Ba2Pd2Bi3 (Cmcm)
functional: r2SCAN+rVV10
number of electrons in occupied 6p states per Bi atom: 3.8
Bi 6p-band center vs. EF (occupied states): -2.43 eV

CaZrZn17 (R3m)
functional: r2SCAN
reflectance trough wavelength: 580 nm
R_min at the reflectivity dip: 58 %

ilmenite-type CuVO3 (R-3), holes
functional: r2SCAN+SOC
remark: The undoped crystal's own electrons and holes change the coefficient by 10 μV/K or more up to 10¹⁹ per cm³ at 600 K and up to 10²⁰ at 900 K, and the second set's often at heavier doping and lower temperature too. Those values, of which some even have their sign reversed, hang on the gap, and on giving electrons and holes the same relaxation time. r2SCAN usually makes a gap too narrow. HSE06 gives these bands a gap of 1.43 eV
thermopower S with 1e+18 carriers/cm³ at 900 K: -103 μV/K
thermopower S with 1e+19 carriers/cm³ at 900 K: -70 μV/K
thermopower S with 1e+20 carriers/cm³ at 900 K: 214 μV/K
thermopower S with 1e+21 carriers/cm³ at 900 K: 300 μV/K

Rh3Pt (Pm-3m)
functional: r2SCAN
N(E) within ~0.4 eV of EF: 1.456 states/eV per atom

La2Nb2N5 (C2/m)
functional: r2SCAN
number of electrons in occupied 5d states per La atom: 1.4
La 5d-band center vs. EF (occupied states): -3.76 eV
number of electrons in occupied 4f states per La atom: 0.2
La 4f-band center vs. EF (occupied states): -2.68 eV
number of electrons in occupied 4d states per Nb atom: 3.0
Nb 4d-band center vs. EF (occupied states): -4.39 eV

InSnSe2 (R-3m)
functional: r2SCAN+rVV10
unscreened plasma energy of the conduction electrons: 4.99 eV
minimum unscreened plasma energy over polarizations: 4.93 eV
first (lowest) plasmon energy: 7.25 eV
interband threshold energy Eib: 0.52 eV
fraction of incident sunlight absorbed by an opaque specimen: 49 %
visible light transmittance of a 10 nm film: 23 %

Th2S3-type titanium(III) oxide (Pnma)
functional: r2SCAN+U shifted to the HSE06 gap
zero-frequency electronic refractive index: 3.12
high-frequency dielectric constant ε∞: 9.71
refractive index at 589 nm: 4.22
long-wavelength birefringence: 0.418
birefringence at 589 nm: 0.648
direct-transition absorption onset at α = 1 × 10⁴ cm⁻¹: 1.64 eV
observed: Ti2O3 (R-3c): electronic permittivity = 27.7 (along c, IR reflectance oscillator fit)

Cs2RbI2 (Cmcm)
functional: rev-vdW-DF2
magnetic moment per atom: 0.00 μ_B/atom

AlGeP (P3m1)
functional: r2SCAN
ratio of bulk modulus to shear modulus: 1.58
longitudinal elastic wave velocity (vl): 6.73 km s⁻¹
transverse acoustic velocity: 3.95 km s⁻¹
Debye-averaged speed of sound: 4.38 km s⁻¹
Debye temperature θD: 469 K
κ_min: 1.1 W m⁻¹ K⁻¹

Zr2Pd3Cu4 (C2/m)
functional: r2SCAN
ωp: 3.65 eV
Fermi velocity vF (rms): 4.57 ×10⁵ m/s
ρλ: 18.7 ×10⁻¹⁶ Ω m²
lowest free-carrier plasma energy: 3.22 eV
plasma frequency along the direction where it is highest: 4.09 eV
ρ × λ (best axis): 15.5 ×10⁻¹⁶ Ω m²

C2H14F4O5TeZr (P-1)
functional: HSE06+D3(BJ)
volume per atom: 9.9 A^3/atom

ErLuAg2O4 (P-3m1)
functional: r2SCAN
effective mass of electrons in the (001) plane: 0.85 mₑ
me* along c: 0.34 mₑ